Calculations on the scandium diboride–3C-SiC(100) interface with r²SCAN with HSE06 band edges (remark: this method failed its lab check) yield an electron barrier of 0.53 eV and a hole barrier of 1.70 eV.